r²SCAN run on NbS (P-6m2, No. 187) finished: critical strain at the ideal tensile strength = 40 %, ideal strength under tension parallel to c = 55.0 GPa